Ba3Ga2N4 (Pnna), at 600 K by r²SCAN => κ_L along a in a single 100 nm grain 0.93 W/mK, lattice thermal conductivity κ_L of an individual 100 nm crystallite along the b axis 1.8 W/mK, κ_L along c in a single 100 nm grain 0.82 W/mK
Zn2NiO4 (No. 91) by HSE06 => calculated bandgap 2.22 eV
ZnV4(PO4)6 (No. 2) by HSE06 => highest V on-site moment magnitude within atom-centered spheres 0.80 Bohr magnetons
enargite-type copper selenophosphate, Br atom occupying a Se lattice site (Br_Se), site 4b at 0.24 0.66 0.62, in the growth that favours it most by r2SCAN with HSE06 band edges => E_form at the VBM (q = -1) 1.84 eV